DFT results

Calculations on La2Ir4CuSn3 in P-4m2 with DFT (r2SCAN) yield an electronic density of states N(EF) with SO coupling of 0.55 per eV per atom.

With DFT (r2SCAN), we obtain for PtAu7Zn4 in P-1 an electronic density of states N(EF) with SO coupling of 0.30 per eV per atom.

Calculations on Ag4Au5Zn in P4/mmm with DFT (r2SCAN) yield an electronic density of states N(EF) with SO coupling of 0.28 per eV per atom.

With r2SCAN+rVV10, we obtain for K3SmU2S6 in C2/m (remark: 4f levels left out) an electronic density of states N(EF) with SO coupling of 0.00 per eV per atom.

Calculations on AgAu2Sn4 in C2/m with DFT (r2SCAN) yield an electronic density of states N(EF) with SO coupling of 0.35 per eV per atom.

With r2SCAN+rVV10, we obtain for AgAuSb4 in P21/c an electronic density of states N(EF) with SO coupling of 0.43 per eV per atom.

With DFT (r2SCAN), we obtain for CoIr7 in Fm-3m an electronic density of states N(EF) with SO coupling of 0.76 per eV per atom and a cohesive energy per atom with spin-orbit coupling (SOC) of 6.18 eV per atom.

Calculations on AcGa in Cmcm with DFT (r2SCAN) yield an electronic density of states N(EF) with SO coupling of 0.55 per eV per atom.

With DFT (r2SCAN), we obtain for Pt5As2 in C2/c an electronic density of states N(EF) with SO coupling of 0.43 per eV per atom.

Calculations on Y4AlSn3 in Pmm2 with DFT (r2SCAN) yield an electronic density of states N(EF) with SO coupling of 0.57 per eV per atom.

Calculations on Ni2VSn in C2/m with DFT (r2SCAN) yield an electronic density of states N(EF) with SO coupling of 0.61 per eV per atom.

With r2SCAN+rVV10, we obtain for ordered Hf0.5Zr0.5Bi2 in I422 an electronic density of states N(EF) with SO coupling of 0.41 per eV per atom.

With DFT (r2SCAN), we obtain for Sr2PdAu2 in C2/m an electronic density of states N(EF) with SO coupling of 0.34 per eV per atom.

Calculations on Ba2CaTe2 in P4/mbm with r2SCAN+rVV10 yield an electronic density of states N(EF) with SO coupling of 0.14 per eV per atom.

Calculations on Ti6IrAl in Amm2 with DFT (r2SCAN) yield an electronic density of states N(EF) with SO coupling of 0.51 per eV per atom and a cohesive energy per atom with spin-orbit coupling (SOC) of 5.13 eV per atom.

Calculations on La3Tl5 in Cmcm with DFT (r2SCAN) yield an electronic density of states N(EF) with SO coupling of 0.64 per eV per atom.

Calculations on Zr3IrCu2 in Cmmm with DFT (r2SCAN) yield an electronic density of states N(EF) with SO coupling of 0.83 per eV per atom and a cohesive energy per atom with spin-orbit coupling (SOC) of 5.57 eV per atom.

With DFT (r2SCAN), we obtain for MnAu3In in P21/m an electronic density of states N(EF) with SO coupling of 0.32 per eV per atom.

Calculations on Sc2MgIr in P4/mmm with DFT (r2SCAN) yield an electronic density of states N(EF) with SO coupling of 0.66 per eV per atom and a cohesive energy per atom with spin-orbit coupling (SOC) of 4.62 eV per atom.

Calculations on Hf2MoGa in P4/mmm with DFT (r2SCAN) yield an electronic density of states N(EF) with SO coupling of 0.45 per eV per atom.

With DFT (r2SCAN), we obtain for Fe2Ni6Au in C2/m an electronic density of states N(EF) with SO coupling of 0.76 per eV per atom.

Calculations on Y6GeTe3Se2 in C2/m with r2SCAN+rVV10 yield an electronic density of states N(EF) with SO coupling of 0.38 per eV per atom.

With DFT (r2SCAN), we obtain for Mg2AuZn in P21/m an electronic density of states N(EF) with SO coupling of 0.30 per eV per atom.

Calculations on Ba2Ag4In3Sn in P-4m2 with DFT (r2SCAN) yield an electronic density of states N(EF) with SO coupling of 0.55 per eV per atom.